First-principles data

* C₆Ta₅Zr in C2/m: PW91 cell volume V (Z = 2) 275.7 Å³, volume per atom 11.49 Å³
* BaK₂O₁₆P₄V₂ in P1̄: r²SCAN+U cell volume V 346.5 Å³, number of atoms in the cell 25
* RhPtSb in Pnma: DFT-r2SCAN cell volume V (Z = 4) 205.8 Å³
* MgPbSe₂ in R3̄m: PET-OMat-S (machine-learned potential) cell volume V (hexagonal axes, Z = 3) 304.3 Å³, volume per atom 25.36 Å³
* ordered Hg₀.₈Cd₀.₂S in P3m1: r²SCAN+rVV10 cell volume V 510.0 Å³, number of atoms in the cell 20
* In₂OSc₄ in I4/mmm: DFT-r2SCAN cell volume V 286.4 Å³, number of atoms in the cell 14
* AlFe₂InSc₄ in Pmmm: DFT-PBE cell volume V 144.9 Å³, number of atoms in the cell 8
* IrO₁₀Si₄ in P4/ncc: PET-OMat-S+D3(BJ) (machine-learned potential) cell volume V (60 atoms) 866.0 Å³
* BaHfN2 in P63/mmc: r²SCAN+rVV10 cell volume V (8 atoms) 122.2 Å³
* Co₂MnSn in Fm3̄m: HSEsol cell volume V 222.7 Å³, number of atoms in the cell 16, volume per atom 13.92 Å³
* AsBaRb in P6̄2m: r²SCAN+rVV10 cell volume V 338.0 Å³, number of atoms in the cell 9, volume per atom 37.56 Å³
* PtRu₂ in P6₃/mmc: vdW-DF-cx cell volume V 84.16 Å³, number of atoms in the cell 6, volume per atom 14.03 Å³
* NaAgC₅O₅·2H₂O in Pbcm: r²SCAN+rVV10 cell volume V (Z = 4) 750.2 Å³
* AgLa2C3O9F in P-6m2: DFT (LDA) cell volume V (16 atoms) 187.7 Å³
* InN₃Sc₂ in P3̄m1: DFT-PBEsol cell volume V 69.58 Å³, number of atoms in the cell 6
* BLaPt₃ in P4mm: PET-OMat-S (machine-learned potential) cell volume V 85.06 Å³, number of atoms in the cell 5